DFT results

r²SCAN run on monoclinic Cu4CoSn2S7 (copper cobalt tin sulfide) (#5) (remark: not the ground state) finished: Voigt–Reuss–Hill shear modulus = 31.43 GPa, Young's modulus (Voigt–Reuss–Hill average) = 83.01 GPa, maximum atom-resolved spin moment = 2.291 μB, ν (Hill average) = 0.320, aggregate compressional wave velocity V_P = 5.039 km s⁻¹, isotropic aggregate V_S = 2.590 km s⁻¹
HSE06 run on CsRb2EuF6 (C2/m) finished: calculated electronic band gap = 5.2 eV
r²SCAN run on tetragonal LaCuZnSi2 (lanthanum copper zinc silicide) (#119) finished: ρ × λ (worst axis) = 28.9 ×10⁻¹⁶ Ω m²
GGA-PBEsol run on monoclinic Rb6Cl2IBr3 (#5) finished: aggregate compressional wave velocity V_P = 2.643 km s⁻¹, isotropic aggregate V_S = 1.451 km s⁻¹, elastic Debye temperature θ_D = 141.1 K
r2SCAN+rVV10 run on tetragonal intermetallic YRhBi2 (#139) finished: formation energy per atom = -0.6 eV atom⁻¹
r2SCAN+U run on monoclinic HfV3O9 (hafnium vanadium oxide) (#9) finished: elastic shear modulus = 25 GPa, Young's modulus of elasticity = 62 GPa
HSE06 run on SnPbSeTe (R3m) finished: calculated electronic band gap = 0.4 eV
GGA-PBEsol run on rhombohedral PdPtZn2O4 (palladium platinum zinc oxide) (#166), 2/2 SL finished: cell volume per atom = 11 Å3/atom
r2SCAN+rVV10 with HSE06 band edges run on orthorhombic Rb2Mg5As4 (rubidium magnesium arsenide) (#63), substitutional vanadium impurity at the Mg site, 8f lattice site located at 0, 0.36, 0.61 finished: ZPL energy for electron capture by the +1 charge state = 1.34 eV, Franck–Condon relaxation energy on electron trapping by the +1 charge state = 0.27 eV, average phonon energy for electron capture in charge state +1 = 29 meV, Huang–Rhys factor S (lower bound, electron capture, q = +1) = 9.4, classical energy barrier to non-radiative electron capture by the defect in charge state +1 = 1.07 eV, emission peak energy for radiative electron capture in charge state +1 = 1.07 eV
r2SCAN+rVV10 run on triclinic Y6CoI10 (yttrium cobalt iodide) (#2) finished: saturation magnetization = 0.019 T
r2SCAN + SOC run on orthorhombic ScGaS3 (scandium gallium sulfide) (#62), hole-type charge carriers finished: largest ratio of power factor to scattering time at 300 K = 11 ×10¹⁰ W/(m K² s), largest ratio of power factor to scattering time at 600 K = 26 ×10¹⁰ W/(m K² s), largest ratio of power factor to scattering time at 900 K = 38 ×10¹⁰ W/(m K² s)
r²SCAN run on monoclinic ScPO4·2H2O (#14) finished: elastic modulus c44 = 19.4 GPa, elastic modulus c55 = 22.9 GPa, elastic modulus c66 = 48.1 GPa, elastic modulus c15 = 13.5 GPa, elastic modulus c25 = 1.0 GPa, elastic modulus c35 = 8.2 GPa
PBEsol+DMFT at 600 K with a fixed double counting run on rhombohedral intermetallic Sc2Fe3Co (#166), double counting: fixed, kelvin: 600 finished: smaller of the magnetic-ion shares of the valence and conduction band edge states in DMFT, taken as 0 when no gap exists or a wide band sets it = 0.00 %
r2SCAN+U run on Cs2Cr(SO4)2·6H2O (P21/c), (10-2) surface, ending in H over O, half a plane of H, half a plane of H, H and O, from the bulk band edges finished: surface ionization energy = 3.5 eV
r2SCAN+rVV10 run on RuNi4 (I4/m), (110) surface, 7.9 Å film finished: E_vac − E_F = 4.7 eV
r²SCAN run on monoclinic K1.5Na0.5CrO4 finished: effective electron mass in the a direction = 4.6 m_0, electron effective mass along b = 5.0 m_0